Computed values

N on O's site next to Si on Sc's site in cubic Sc2O3 (Ia-3) was studied in hybrid DFT (HSE06), where its binding energy (N_O^{+4} + Si_Sc^{+1} → (N_O–Si_Sc)^{+5}, positive if bound) equals 0.44 eV, its binding energy (N_O^{+3} + Si_Sc^{+1} → (N_O–Si_Sc)^{+4}, positive if bound) equals 1.12 eV, its binding energy (N_O^{+2} + Si_Sc^{+1} → (N_O–Si_Sc)^{+3}, positive if bound) equals 0.78 eV, its binding energy (N_O^{+1} + Si_Sc^{+1} → (N_O–Si_Sc)^{+2}, positive if bound) equals 0.79 eV, its binding energy (N_O^{0} + Si_Sc^{+1} → (N_O–Si_Sc)^{+1}, positive if bound) equals 0.70 eV and its binding energy (N_O^{-1} + Si_Sc^{+1} → (N_O–Si_Sc)^{0}, positive if bound) equals 0.76 eV.
Within PET-OMAD-S (machine-learned potential), calcium indium phosphide (CaIn2P2) (R-3m) is found to have a VRH shear modulus G of 33.70 GPa, a VRH Young's modulus of 84.23 GPa, an elastic modulus C11 of 112.8 GPa, an elastic modulus C12 of 28.83 GPa, an elastic modulus C13 of 30.50 GPa and an elastic modulus C33 of 100.5 GPa.
Within hybrid DFT (HSE06), LaNdAcMnPO3Te (P4/nmm) is found to have an average volume per atom of 21 Å³ per atom.
Y8Ge3SbTe4 (R-3m) was studied in r2SCAN+rVV10, where its single-crystal elastic constant C11 equals 124 GPa, its single-crystal elastic constant C12 equals 33.2 GPa, its single-crystal elastic constant C13 equals 43.8 GPa, its single-crystal elastic constant C33 equals 109 GPa, its single-crystal elastic constant C44 equals 54.7 GPa and its single-crystal elastic constant C14 equals -17.1 GPa.
Within DFT (r2SCAN), V13Rh3 intermetallic (Amm2) is found to have an Im ε_inter at ħω = 3 eV of 25 and an Im ε_inter at ħω = 5 eV of 10.
Within DFT (r2SCAN), Hf2Ni2Ga intermetallic (Cmmm) is found to have a L* value of 76, a CIELAB a* of 3, a CIELAB b* of 3 and a C* of 4.
Within r2SCAN+rVV10, La3TeS2 (P-3m1) is found to have a calculated VBM–CBM gap of 0.0 eV.
Within r2SCAN+rVV10, WOI4 (P-1) is found to have an average volume per atom of 31 Å³ per atom.
Within DFT (PBEsol), AgGa2AsSeS (C222_1) is found to have an aggregate shear-wave velocity VS of 2.174 km/s and a ΘD (elastic) of 256.4 K.
glassy 88.9SnO2·11.1Ga2O3 was studied in r2SCAN+rVV10 (remark: a learned potential made the glass), where its density d equals 6.39 g cm⁻³.
Co2Al2PbSi (Imma) (on the lattice of Co2Al2SiGe) was studied in PBEsol+DMFT, where its maximum PM-phase persistent d-shell moment equals 0.202 μB, its largest instantaneous d-shell moment m_inst equals 1.306 μB and its ratio of the quasiparticle effective mass to the band mass equals 1.366.
The O-H pair (O_i–H_i) in quartz (SiO2) (P3_221) was studied in hybrid DFT (HSE06), where its E(+1/0) - E_VBM equals 2.29 eV, its donor ionization energy (+1/0) equals 5.49 eV, its acceptor ionization energy (0/−1) equals 2.77 eV and its E_CBM - E(0/−1) equals 5.01 eV.
Within r2SCAN+U, CoAl4B2O10 (P21/c) is found to have a single-crystal elastic constant C11 of 420 GPa, a single-crystal elastic constant C12 of 128 GPa, a single-crystal elastic constant C13 of 137 GPa, a single-crystal elastic constant C22 of 475 GPa, a single-crystal elastic constant C23 of 120 GPa and a single-crystal elastic constant C33 of 428 GPa.
The (100) surface plane of Cu3(AsO4)2 (P-1) (top layer half a layer of Cu, then O, O, Cu, O and As, from the bulk band edges) was studied in hybrid DFT (HSE06), where its surface ionization potential equals 8.2 eV.
AgSeS (R3m) was studied in DFT (r2SCAN), where its mean net atomic charge of Ag from Bader analysis equals 0.47 e, its mean net atomic charge of Se from Bader analysis equals -0.05 e and its mean net atomic charge of S from Bader analysis equals -0.42 e.
Bi2WO6 (Pca21) (on the r2SCAN structure) was studied in PBE0, where its calculated VBM–CBM gap equals 4.1 eV.
Within DFT (PBEsol), indium gallium aluminum antimonide (InGa2AlSb4) (Amm2) is found to have a VRH shear modulus G of 26.03 GPa, a VRH Young's modulus of 66.28 GPa, an ω_max(Γ) of the simulation cell of 308.7 cm^-1, a formation energy referenced to the Amm2 phases of In3AlSb4 and Ga3AlSb4 of 10.89 meV/atom, a Poisson's ratio νH in the Hill approximation of 0.273 and a calculated Vickers hardness (empirical relation) of 3.930 GPa.
Within DFT (r2SCAN), copper manganese hafnium sulfide (CuMnHfS4) (Imma) (remark: without LO-TO splitting) is found to have a highest optical phonon frequency at Γ of 389 cm^-1.
Within DFT (PBEsol), YBiO2Te (P2_1/m) is found to have an average of the 4 shortest interatomic distances from the Y site of 2.229 angstrom.
Within r2SCAN+U+rVV10, cesium silver manganese chloride (CsAgMn2Cl6) (C2/c) is found to have an electric field gradient Vzz at Mn of 3.07 ×10²¹ V/m², an asymmetry parameter of the electric field gradient at Mn of 0.97, an absolute value of eQV_zz/h at the manganese nucleus of 24.5 MHz and a highest NQR transition frequency for Mn of 6.52 MHz.
Within DFT (r2SCAN), Ca6AuN3Br2 (P-3m1) is found to have an effective hole mass parallel to the ab plane of 4.7 m_e.
Within r2SCAN+U, manganese chromium tantalum oxide (Mn2CrTaO6) (R3) is found to have an effective hole mass parallel to the ab plane of 5.7 m_e and an effective mass of holes in the c direction of 50 m_e.
Within HSE06 with spin–orbit coupling, p-type transport in AcOCl (P4/nmm) is found to have a Seebeck coefficient at 900 K and a carrier concentration of 1e+18 cm⁻³ of 867 μV K⁻¹, a Seebeck coefficient at 900 K and a carrier concentration of 1e+19 cm⁻³ of 668 μV K⁻¹, a Seebeck coefficient at 900 K and a carrier concentration of 1e+20 cm⁻³ of 470 μV K⁻¹ and a Seebeck coefficient at 900 K and a carrier concentration of 1e+21 cm⁻³ of 270 μV K⁻¹.
CaAu2Bi intermetallic (Fm-3m) was studied in DFT (r2SCAN), where its K0 equals 72 GPa.